First-principles data

Formula, Symmetry, Case, Theory, Result
trigonal sodium hexafluoroantimonate(V) (NaSbF6), No. 149, -, "a learned potential, harmonic, on a structure that the potential relaxed and DFT didn't", edge ratio ν_high/ν_low of the lowest-lying vibrational band gap predicted by an ML potential (1 for a gapless spectrum) 1.07; ZPE (MLIP) 56.2 meV atom⁻¹; vibrational entropy at 298 K by a learned potential 208.8 J/(mol K)
orthorhombic Ti4NiH5 (titanium nickel hydride), No. 44, element: H, "a learned potential, harmonic, on a structure that the potential relaxed and DFT didn't", edge ratio ν_high/ν_low of the lowest-lying vibrational band gap predicted by an ML potential (1 for a gapless spectrum) 3.48; ZPE (MLIP) 138.4 meV atom⁻¹; vibrational entropy at 298 K by a learned potential 159 J/(mol K); centroid of the H partial VDOS from a machine-learned force field (MLFF) 1291 cm-1
CdCoTc2O6, R3, -, "a learned potential, harmonic, on a structure that the potential relaxed and DFT didn't", edge ratio ν_high/ν_low of the lowest-lying vibrational band gap predicted by an ML potential (1 for a gapless spectrum) 1.11; ZPE (MLIP) 64.5 meV atom⁻¹; vibrational entropy at 298 K by a learned potential 197 J/(mol K)
orthorhombic Ba-Ca-Nd-Zn compound Ba3CaNd2Zn12, No. 44, -, "a learned potential, harmonic, on a structure that the potential relaxed and DFT didn't", edge ratio ν_high/ν_low of the lowest-lying vibrational band gap predicted by an ML potential (1 for a gapless spectrum) 1; ZPE (MLIP) 19.8 meV atom⁻¹; vibrational entropy at 298 K by a learned potential 790 J/(mol K)